{"formula": "strontium niobium oxide (Sr7Nb5O18)", "sg": "P2_1/c, No. 14", "case": "double counting: following, bands: pbesol, kelvin: 600", "xc": "PBEsol+DMFT at 600 K, paramagnetic", "DMFT-calculated electronic gap of the paramagnet [eV]": 0.0, "DMFT mass enhancement 1/Z": 1.31, "coefficient of the T-linear electronic heat capacity per formula unit in DMFT [mJ/(mol K²)]": 21.8, "DMFT long-time local moment along one axis in the paramagnetic state, maximum over sites [Bohr magnetons]": 0.31, "maximum DMFT instantaneous local moment √⟨m_z²⟩ [Bohr magnetons]": 1.48}
{"formula": "Nd2(HPO3)3·H2O", "sg": "P21/c", "xc": "HSE06", "remark": "4f levels left out", "theoretical bandgap energy [eV]": 7.48}
{"formula": "copper beryllium tin telluride (Cu2BeSnTe4)", "sg": "I-4, No. 82", "xc": "HSE06", "largest eigenvalue of the κl tensor at 300 K (HSE06 + BTE) [W/m·K]": 8.33}
{"formula": "Cmcm ZrTe5(010) on R3m InSe(0001)", "xc": "r2SCAN+rVV10", "remark": "this method failed a lab check: work of separation", "work of separation [J/m2]": 0.19}
{"formula": "Ta-V-Ru-Al compound TaVRuAl", "sg": "F-43m, No. 216", "xc": "r2SCAN+SOC", "magnetic polarization J (spin only) [T]": 0.58}
{"formula": "barium manganese oxide (BaMn2O4)", "sg": "P2_1/m, No. 11", "xc": "r2SCAN+U", "Bader volume averaged over Ba sites [Å³]": 25.2, "Bader volume averaged over Mn sites [Å³]": 8.2, "Bader volume averaged over O sites [Å³]": 14.0}
{"formula": "Zr-Ti-Ga compound Zr4TiGa", "sg": "P4/mmm, No. 123", "xc": "r2SCAN+SOC", "theoretical bandgap energy [eV]": 0.00}
{"formula": "barium manganese selenide (BaMn3Se4)", "sg": "Cm, No. 8", "xc": "r2SCAN", "formation energy [eV atom⁻¹]": -1.30}
{"formula": "C16H20MnN6O8", "sg": "P-1, No. 2", "xc": "r2SCAN+rVV10", "electron effective mass m* [m0]": 3.10}
{"formula": "Mg6AgSn", "sg": "P4/mmm", "xc": "r2SCAN", "elastic stiffness constant C11 [GPa]": 80.3, "elastic stiffness constant C12 [GPa]": 31.0, "elastic stiffness constant C13 [GPa]": 35.0, "elastic stiffness constant C33 [GPa]": 78.4, "elastic stiffness constant C44 [GPa]": 26.2, "elastic stiffness constant C66 [GPa]": 27.6}
{"formula": "Rb3AcBi2O6", "sg": "P-3m1", "xc": "r2SCAN", "energy above the convex hull [meV per atom]": 0.0, "cohesive energy [eV atom⁻¹]": 4.23, "crystallographic density Dx [g/cc]": 6.03, "heat of formation with spin-orbit effects included [eV atom⁻¹]": -1.894}
{"formula": "Sc-Pd-Cu compound ScPd14Cu", "sg": "P4/mmm, No. 123", "xc": "r2SCAN", "Bader volume averaged over Sc sites [Å³]": 9.4, "Bader volume averaged over Pd sites [Å³]": 15.6, "Bader volume averaged over Cu sites [Å³]": 11.4}
{"formula": "Cu-Au-Ga compound Cu4Au5Ga2", "sg": "C2/m, No. 12", "xc": "r2SCAN", "Bader volume averaged over Cu sites [Å³]": 11.6, "Bader volume averaged over Au sites [Å³]": 18.6, "Bader volume averaged over Ga sites [Å³]": 12.9}
{"formula": "Zr-Cu-Al compound Zr2CuAl2", "sg": "P4/mbm, No. 127", "xc": "HSE06", "mean density of states in a window of roughly ±0.2 eV centred on EF [states/eV per atom]": 0.371}
{"formula": "KHI2", "sg": "I4/mcm", "xc": "PET-OMat-S (machine-learned potential)", "G_VRH [GPa]": 4.64, "VRH Young's modulus [GPa]": 11.89, "single-crystal elastic constant C11 [GPa]": 17.15, "single-crystal elastic constant C12 [GPa]": 11.62, "single-crystal elastic constant C13 [GPa]": 3.66, "single-crystal elastic constant C33 [GPa]": 12.81}
{"formula": "NH4Y(SO4)2·H2O", "sg": "P2_1/c, No. 14", "xc": "r2SCAN", "bulk modulus B0 [GPa]": 43}
{"formula": "half-Heusler IrMnSn", "xc": "HSE06, corrected for spin-orbit coupling", "formation energy [eV atom⁻¹]": -0.34}
{"formula": "RbFeHfS3", "sg": "P-1", "xc": "r2SCAN", "mean Bader effective charge QB of Rb [e]": 0.83, "mean Bader effective charge QB of Fe [e]": 0.68, "mean Bader effective charge QB of Hf [e]": 2.13, "mean Bader effective charge QB of S [e]": -1.21}
{"formula": "rhenium in copper at 700 K", "xc": "r2SCAN", "GB segregation free energy [eV]": -0.270, "solute segregation energy at the strongest trapping site [eV]": -0.362, "solute misfit volume [Å³]": 4.50}
{"formula": "Y3Ga5O12", "sg": "Ia-3d", "case": "(100) surface, ending in half a plane of YGa over 2 O, from the bulk band edges", "xc": "HSE06", "surface EA [eV]": 2.15}
{"formula": "barium zirconium fluoride (BaZr2F10)", "sg": "C2/c, No. 15", "xc": "r2SCAN shifted to the HSE06 gap", "n (λ = 589 nm, E at 8° to a)": 1.51, "index of refraction for b-polarized light (589 nm)": 1.53, "refractive index at 589 nm for light polarized nearly perpendicular to the ab plane": 1.53}
{"formula": "Sc2Mn4Ni3C3", "sg": "C2/c", "xc": "r2SCAN", "partial DOS of Sc 3d states at EF per eV and Sc atom": 0.27, "partial DOS of Mn 3d states at EF per eV and Mn atom": 0.55, "partial DOS of Ni 3d states at EF per eV and Ni atom": 0.51, "partial DOS of C 2p states at EF per eV and C atom": 0.13}
{"formula": "titanium niobium oxide (TiNbO4)", "sg": "I-4m2, No. 119", "xc": "SevenNet-0 (machine-learned potential)", "softest optical mode frequency at q = 0 (negative if unstable) [cm^-1]": 79.07}
{"formula": "ZrPd5Sn", "sg": "P4/mmm", "xc": "r2SCAN", "average interband dielectric loss factor ε″ over the 800–2500 nm band": 25}